Crystal; Space group; Theory; Real part of the relative permittivity at 633 nm; Im(ε) at 633 nm
Ca3Ni; Cmcm, no. 63; r2SCAN+rVV10; -10; 12